DFT results

[r2SCANh] Cu2ZnSnS4 [I-42m]: conventional cell volume = 317.0 Å³, number of formula units Z = 2